DFT results

[r2SCAN+U] BaSr7Cu3Co5O24 (space group Cm, No. 8): volume scaling exponent of the magnetic moment = 1.85, bulk modulus = 122 GPa
[DFT-r2SCAN] Sc6AlSi2 (space group Immm, No. 71): volume scaling exponent of the magnetic moment = 1.05
[DFT-r2SCAN] Mn4InSnC2 (space group P-6m2, No. 187): volume scaling exponent of the magnetic moment = 0.92, bulk modulus = 110 GPa
[DFT-r2SCAN] Pr5Ga3 (space group I4/mcm, No. 140) (remark: 4f moments left out): volume scaling exponent of the magnetic moment = -5.61, bulk modulus = 45.7 GPa